DFT results

DFT-r2SCAN run on Nb3FeN (Cmcm) finished: energy above hull (E_hull) = 78 meV atom⁻¹, cohesion energy = 6.32 eV atom⁻¹, DOS at EF = 0.67 per eV per atom, Sommerfeld parameter γ from the bare DOS at EF = 7.90 mJ/(mol K²), crystal density = 8.26 g/cm^3